Computed values

FeCoNi in No. 44 by PBEsol => conventional cell volume 64.08 Å³, number of atoms in the cell 6
HfS₂ in No. 141 by PBE => conventional cell volume 286.4 Å³, number of formula units Z 4
MoReS₃Te in No. 156 by HSE06+D3(BJ) => conventional cell volume (6 atoms) 106.3 Å³, volume per atom 17.71 Å³
PbBrF in P4/nmm by r²SCAN+rVV10 => conventional cell volume 131.4 Å³, number of formula units Z 2
TaMoSiC₃ in No. 8 by r²SCAN+D3(BJ)-ATM => conventional cell volume 147.7 Å³, number of formula units Z 2
Hf₂Zr₂CuAu in No. 65 by r2SCAN => conventional cell volume (Z = 2) 239.0 Å³
Al₂B₂N₃Sb in No. 38 by PBE => conventional cell volume (16 atoms) 234.4 Å³, volume per atom 14.65 Å³
NiFe in No. 187 by PBEsol => conventional cell volume 21.48 Å³, number of formula units Z 1, volume per atom 10.74 Å³